NbPt2 (space group Immm)
functional: DFT-r2SCAN
density: 16.90 g/cm³
energy above competing phases: -52 meV/atom
cohesive energy: 6.70 eV/atom
states at Fermi level: 0.53 per eV per atom

ZrNb3 (space group P4/nmm)
functional: DFT-r2SCAN
density: 7.96 g/cm³
energy above competing phases: 44 meV/atom
cohesive energy: 6.20 eV/atom
states at Fermi level: 1.49 per eV per atom